Simulation summary

- Mn₃O₄ (manganomanganic oxide) [I4₁/amd, No. 141]: MS2 (remark: in its own antiferromagnetic order) magnetic moment 0.00 μ_B/atom [experiment: saturation moment per atom 0.264 μB (body-centred tetragonal)]
- CsGa₃Se₂O₆F₆ [P6₃mc, No. 186]: r²SCAN+rVV10 magnetic moment 0.00 μ_B/atom
- MnNbB₃ [Cmcm, No. 63]: DFT (r2SCAN) magnetic moment 0.00 μ_B/atom
- CoTa [R3̄m, No. 166]: DFT (LDA) magnetic moment 0.31 μ_B/atom